DFT results

PBEsol+DMFT run on Fe5Ni in P4/mmm, -3% uniaxial strain along [001] (remark: not the ground state) finished: Sommerfeld coefficient γ = 132.72 mJ/(mol K²)
PBEsol+DMFT run on Mg2Fe2Ge2N in C2/m, +1.5% biaxial strain in the (010) plane finished: Sommerfeld coefficient γ = 14.798 mJ/(mol K²)
PBEsol+DMFT run on monoclinic CaY2TiP4 in No. 10 finished: Sommerfeld coefficient γ = 3.168 mJ/(mol K²)
PBEsol+DMFT run on tetragonal Co6Zn2C in No. 123 finished: Sommerfeld coefficient γ = 84.024 mJ/(mol K²)
PBEsol+DMFT run on Mg6Ir2Rh in P-3m1 finished: Sommerfeld coefficient γ = 8.136 mJ/(mol K²)
PBEsol+DMFT run on rhombohedral InCoS2 in No. 166 finished: Sommerfeld coefficient γ = 4.300 mJ/(mol K²)
PBEsol+DMFT run on orthorhombic CoPdZrSi2 in No. 22 finished: Sommerfeld coefficient γ = 10.295 mJ/(mol K²)
PBEsol+DMFT run on rhombohedral Co2Cu5Al in No. 166, [0001] axis strained uniaxially by +0.75% finished: Sommerfeld coefficient γ = 71.480 mJ/(mol K²)